DFT results

We ran r2SCAN+rVV10 on SrSnSe2 [Cm, #8] and found that its number of electrons in occupied 5s states per Sn atom is 1.9, its barycentre of the filled part of the Sn 5s band referenced to the valence band edge Ev is -6.17 eV, its number of electrons in occupied 5p states per Sn atom is 1.8, its number of electrons in occupied 4p states per Se atom is 4.9 and its barycentre of the filled part of the Se 4p band referenced to the valence band edge Ev is -2.92 eV.